First-principles data

## C₁₂H₁₁Br₂NO₂ (P1̄)
r2SCAN+rVV10 results
ratio of bulk modulus to shear modulus: 2.27
v_l: 3.27 km s⁻¹
speed of sound (transverse waves): 1.72 km s⁻¹
mean sound speed: 1.92 km s⁻¹
Debye temperature: 262 K
lower limit of lattice thermal conductivity: 0.78 W m⁻¹ K⁻¹

## FeRh3Al4 (P4/mmm)
r²SCAN results
remark: metallic, and in good metals electrons carry most of the heat
ratio of bulk modulus to shear modulus: 1.70
v_l: 6.68 km s⁻¹
speed of sound (transverse waves): 3.83 km s⁻¹
mean sound speed: 4.26 km s⁻¹
Debye temperature: 540 K
lower limit of lattice thermal conductivity: 1.4 W m⁻¹ K⁻¹

## P2Te (C2/m)
r2SCAN+rVV10 results
remark: metallic, and in good metals electrons carry most of the heat
ratio of bulk modulus to shear modulus: 2.01
v_l: 3.42 km s⁻¹
speed of sound (transverse waves): 1.87 km s⁻¹
mean sound speed: 2.08 km s⁻¹
Debye temperature: 215 K
lower limit of lattice thermal conductivity: 0.48 W m⁻¹ K⁻¹

## Fe₂NiAl (F4̄3m)
r²SCAN results
remark: metallic, and in good metals electrons carry most of the heat
ratio of bulk modulus to shear modulus: 1.82
v_l: 6.67 km s⁻¹
speed of sound (transverse waves): 3.76 km s⁻¹
mean sound speed: 4.18 km s⁻¹
Debye temperature: 550 K
lower limit of lattice thermal conductivity: 1.5 W m⁻¹ K⁻¹

## NdAu₂Si₂ (I4/mmm)
r²SCAN results
remark: metallic, and in good metals electrons carry most of the heat
ratio of bulk modulus to shear modulus: 2.20
v_l: 4.36 km s⁻¹
speed of sound (transverse waves): 2.32 km s⁻¹
mean sound speed: 2.59 km s⁻¹
Debye temperature: 289 K
lower limit of lattice thermal conductivity: 0.70 W m⁻¹ K⁻¹

## BaTaAsO₆ (P312)
r²SCAN results
ratio of bulk modulus to shear modulus: 2.38
v_l: 5.20 km s⁻¹
speed of sound (transverse waves): 2.70 km s⁻¹
mean sound speed: 3.02 km s⁻¹
Debye temperature: 367 K
lower limit of lattice thermal conductivity: 0.98 W m⁻¹ K⁻¹

## La₂Y₅Sc₂ (P1̄)
r²SCAN results
remark: metallic, and in good metals electrons carry most of the heat
ratio of bulk modulus to shear modulus: 1.71
v_l: 3.66 km s⁻¹
speed of sound (transverse waves): 2.10 km s⁻¹
mean sound speed: 2.33 km s⁻¹
Debye temperature: 218 K
lower limit of lattice thermal conductivity: 0.43 W m⁻¹ K⁻¹

## Ba₂SiSe₄ (P2₁/m)
r2SCAN+rVV10 results
ratio of bulk modulus to shear modulus: 1.88
v_l: 3.34 km s⁻¹
speed of sound (transverse waves): 1.86 km s⁻¹
mean sound speed: 2.07 km s⁻¹
Debye temperature: 199 K
lower limit of lattice thermal conductivity: 0.41 W m⁻¹ K⁻¹

## La5Co2Ge (I4/mcm)
r²SCAN results
remark: metallic, and in good metals electrons carry most of the heat
ratio of bulk modulus to shear modulus: 3.91
v_l: 2.98 km s⁻¹
speed of sound (transverse waves): 1.30 km s⁻¹
mean sound speed: 1.47 km s⁻¹
Debye temperature: 147 K
lower limit of lattice thermal conductivity: 0.35 W m⁻¹ K⁻¹

## Pd4Pt2Bi (C2/m)
r²SCAN results
remark: metallic, and in good metals electrons carry most of the heat
ratio of bulk modulus to shear modulus: 5.43
v_l: 3.83 km s⁻¹
speed of sound (transverse waves): 1.47 km s⁻¹
mean sound speed: 1.67 km s⁻¹
Debye temperature: 196 K
lower limit of lattice thermal conductivity: 0.59 W m⁻¹ K⁻¹

## FePd3 (I4/mmm)
r²SCAN results
remark: metallic, and in good metals electrons carry most of the heat
ratio of bulk modulus to shear modulus: 3.00
v_l: 4.96 km s⁻¹
speed of sound (transverse waves): 2.38 km s⁻¹
mean sound speed: 2.68 km s⁻¹
Debye temperature: 328 K
lower limit of lattice thermal conductivity: 0.92 W m⁻¹ K⁻¹

## La5Zn2Sn5 (C2/m)
r²SCAN results
remark: metallic, and in good metals electrons carry most of the heat
ratio of bulk modulus to shear modulus: 2.15
v_l: 3.66 km s⁻¹
speed of sound (transverse waves): 1.96 km s⁻¹
mean sound speed: 2.19 km s⁻¹
Debye temperature: 212 K
lower limit of lattice thermal conductivity: 0.44 W m⁻¹ K⁻¹

## Na₃AlP₃O₉N (P2₁3)
r²SCAN results
ratio of bulk modulus to shear modulus: 1.64
v_l: 6.37 km s⁻¹
speed of sound (transverse waves): 3.69 km s⁻¹
mean sound speed: 4.10 km s⁻¹
Debye temperature: 537 K
lower limit of lattice thermal conductivity: 1.5 W m⁻¹ K⁻¹

## Ca₃Al₂P₄ (Pnnm)
r²SCAN results
ratio of bulk modulus to shear modulus: 1.46
v_l: 6.65 km s⁻¹
speed of sound (transverse waves): 3.98 km s⁻¹
mean sound speed: 4.40 km s⁻¹
Debye temperature: 466 K
lower limit of lattice thermal conductivity: 1.0 W m⁻¹ K⁻¹

## Sr₂MgCu₄Ge₃ (P4̄m2)
r²SCAN results
remark: metallic, and in good metals electrons carry most of the heat
ratio of bulk modulus to shear modulus: 1.93
v_l: 4.58 km s⁻¹
speed of sound (transverse waves): 2.53 km s⁻¹
mean sound speed: 2.82 km s⁻¹
Debye temperature: 316 K
lower limit of lattice thermal conductivity: 0.76 W m⁻¹ K⁻¹

## ordered In₀.₅Ga₁.₅O₃ (P1̄)
r²SCAN results
ratio of bulk modulus to shear modulus: 2.35
v_l: 6.49 km s⁻¹
speed of sound (transverse waves): 3.38 km s⁻¹
mean sound speed: 3.78 km s⁻¹
Debye temperature: 501 K
lower limit of lattice thermal conductivity: 1.5 W m⁻¹ K⁻¹

## NbFe₄Al (F4̄3m)
r²SCAN results
remark: metallic, and in good metals electrons carry most of the heat
ratio of bulk modulus to shear modulus: 1.60
v_l: 6.20 km s⁻¹
speed of sound (transverse waves): 3.62 km s⁻¹
mean sound speed: 4.02 km s⁻¹
Debye temperature: 508 K
lower limit of lattice thermal conductivity: 1.3 W m⁻¹ K⁻¹

## V₄Co₅Sb₅ (I4̄)
r²SCAN results
ratio of bulk modulus to shear modulus: 2.05
v_l: 5.65 km s⁻¹
speed of sound (transverse waves): 3.07 km s⁻¹
mean sound speed: 3.43 km s⁻¹
Debye temperature: 399 K
lower limit of lattice thermal conductivity: 1.0 W m⁻¹ K⁻¹

## Sn5Se5S (C2/m)
r2SCAN+rVV10 results
remark: metallic, and in good metals electrons carry most of the heat
ratio of bulk modulus to shear modulus: 2.24
v_l: 3.74 km s⁻¹
speed of sound (transverse waves): 1.98 km s⁻¹
mean sound speed: 2.21 km s⁻¹
Debye temperature: 221 K
lower limit of lattice thermal conductivity: 0.48 W m⁻¹ K⁻¹

## Zr2Ni3Si5 (Ibam)
r²SCAN results
remark: metallic, and in good metals electrons carry most of the heat
ratio of bulk modulus to shear modulus: 2.86
v_l: 6.56 km s⁻¹
speed of sound (transverse waves): 3.20 km s⁻¹
mean sound speed: 3.60 km s⁻¹
Debye temperature: 447 K
lower limit of lattice thermal conductivity: 1.3 W m⁻¹ K⁻¹

## MnPtSe₄ (P2/m)
r2SCAN+rVV10 results
remark: metallic, and in good metals electrons carry most of the heat
ratio of bulk modulus to shear modulus: 1.63
v_l: 2.90 km s⁻¹
speed of sound (transverse waves): 1.68 km s⁻¹
mean sound speed: 1.87 km s⁻¹
Debye temperature: 200 K
lower limit of lattice thermal conductivity: 0.45 W m⁻¹ K⁻¹

## Cu₂ScSe₃ (C2/m)
r²SCAN results
remark: metallic, and in good metals electrons carry most of the heat
ratio of bulk modulus to shear modulus: 2.31
v_l: 3.71 km s⁻¹
speed of sound (transverse waves): 1.94 km s⁻¹
mean sound speed: 2.17 km s⁻¹
Debye temperature: 234 K
lower limit of lattice thermal conductivity: 0.56 W m⁻¹ K⁻¹

## C17H11NO (P-1)
r2SCAN+rVV10 results
ratio of bulk modulus to shear modulus: 2.84
v_l: 3.69 km s⁻¹
speed of sound (transverse waves): 1.81 km s⁻¹
mean sound speed: 2.03 km s⁻¹
Debye temperature: 284 K
lower limit of lattice thermal conductivity: 0.90 W m⁻¹ K⁻¹

## Ba₂Sr₂In (I4/mmm)
r²SCAN results
ratio of bulk modulus to shear modulus: 1.63
v_l: 2.59 km s⁻¹
speed of sound (transverse waves): 1.50 km s⁻¹
mean sound speed: 1.67 km s⁻¹
Debye temperature: 133 K
lower limit of lattice thermal conductivity: 0.22 W m⁻¹ K⁻¹